Simulation summary

formula & space group & system & method & result \\
\hline
Ca$_{5}$Mo$_{2}$N$_{7}$ & P$\bar{1}$ & hole carriers & HSE06 + SOC & highest power factor over relaxation time (300 K) 5.5 ×10¹⁰ W/(m K² s); highest power factor over relaxation time (600 K) 5.3 ×10¹⁰ W/(m K² s); highest power factor over relaxation time (900 K) 4.2 ×10¹⁰ W/(m K² s) \\
Mg$_{5}$Au$_{4}$Bi & P4/mmm & - & DFT-r2SCAN & resistivity times mean free path along worst axis 13.2 ×10⁻¹⁶ Ω m² \\